Simulation summary

Calculations on the P6_3/mmc AuSn(10-11)/P3_121 BeF2(10-11) interface with r2SCAN+rVV10 with HSE06 band edges (remark: this method failed a lab check: a barrier's change between two metals on one substrate) yield an Ec − EF at the interface of 3.66 eV and an EF − Ev at the interface of 7.41 eV.

With r2SCAN+rVV10 with HSE06 band edges, we obtain for the R-3 Pd20Te7(10-11)/P6_3mc AlN(10-10) interface (remark: this method failed a lab check: a barrier's change between two metals on one substrate) an Ec − EF at the interface of 3.29 eV and an EF − Ev at the interface of 2.36 eV.

Calculations on the Im-3m Cr(100)/P2_1/m ZrSe3(001) interface with r2SCAN+rVV10 with HSE06 band edges (remark: this method failed a lab check: a barrier's change between two metals on one substrate) yield an Ec − EF at the interface of 0.15 eV and an EF − Ev at the interface of 0.80 eV.

Calculations on the Pnma NiSi(001)/P4_2/mnm CoF2(110) interface with r2SCAN+rVV10 with HSE06 band edges (remark: this method failed a lab check: a barrier's change between two metals on one substrate) yield an Ec − EF at the interface of 2.33 eV and an EF − Ev at the interface of 2.63 eV.

With r2SCAN with HSE06 band edges, we obtain for a ZrSi/BP(110) Schottky junction (remark: this method failed a lab check: a barrier's change between two contacts on one III–V crystal; this method failed a lab check: a barrier's change between two nitrides or other such compounds on Si or Ge) an Ec − EF at the interface of 1.24 eV and an EF − Ev at the interface of 0.71 eV.

Calculations on the I4/mmm In(101)/P4_2/mnm GeO2(100) interface with r2SCAN+rVV10 with HSE06 band edges (remark: this method failed a lab check: a barrier's change between two metals on one substrate) yield an Ec − EF at the interface of -0.342 eV and an EF − Ev at the interface of 4.09 eV.

Calculations on P-6m2 WC(10-10) on C2/c V2Se9(110) with r2SCAN+rVV10 with HSE06 band edges (remark: this method failed a lab check: a barrier's change between two metals on one substrate) yield an Ec − EF at the interface of 0.929 eV and an EF − Ev at the interface of 0.605 eV.

Calculations on the P-6m2 WC(10-10)/Imma Zn2SnO4(010) [spinel (110)] interface with r2SCAN+rVV10 with HSE06 band edges (remark: this method failed a lab check: a barrier's change between two metals on one substrate) yield an Ec − EF at the interface of 0.05 eV and an EF − Ev at the interface of 2.77 eV.